crystal & symmetry & theory & result \\
\hline
Mo$_{5}$Ti$_{2}$ & C2/m, monoclinic & r²SCAN & volume of the unit cell (14 atoms) 219.1 Å³; volume per atom 15.65 Å³ \\
Cd6S5Se & Cm & vdW-DF & unit cell volume (24 atoms) 682.4 Å³; volume per atom 28.43 Å³ \\
CuLaSb$_{2}$ & P4/nmm, tetragonal & HSE & conventional cell volume 199.4 Å³; number of formula units Z 2; volume per atom 24.93 Å³ \\
CsCl-type RuTi & - & GGA-PBE & cell volume V (2 atoms) 29.24 Å³ \\